First-principles data

When magnesium zinc sulfide (Mg$_{2}$ZnS$_{3}$) (Cc, no. 9) is calculated with SCAN0, the computed band gap E$_{g}$ is 5.1 eV.

We ran r2SCAN on calcium platinum silicide (Ca$_{2}$Pt$_{3}$Si$_{5}$) (Ibam, no. 72) and found that its computed band gap E$_{g}$ is 0.0 eV.

When strontium titanium iron oxide (Sr$_{3}$TiFe$_{2}$O$_{9}$) (P4/mmm, no. 123) (+0.8% uniaxial strain along [110]) is calculated with HSE06, the computed band gap E$_{g}$ is 0.0 eV.

When sodium lithium tin oxide (Na$_{2}$Li$_{2}$SnO$_{4}$) (C2/m, no. 12) is calculated with PBEsol, the computed band gap E$_{g}$ is 2.2 eV.

We ran HSE06 on Ag3TeS3F (R3m) and found that its computed band gap E$_{g}$ is 2.4 eV.